{"formula": "Sn₂BiTe", "sg": "R3̄m", "xc": "r2SCAN+rVV10", "cell volume (hexagonal axes, 12 atoms) [Å³]": 371.2}
{"formula": "La₉Co₂Pb₃", "sg": "P3̄m1", "xc": "r2SCAN", "cell volume (Z = 1) [Å³]": 434.8, "volume per atom [Å³]": 31.06}